Simulation summary

We ran AM05 on Mo2Ti3Mn (space group R-3m) and found that its calculated band gap is 0.0 eV.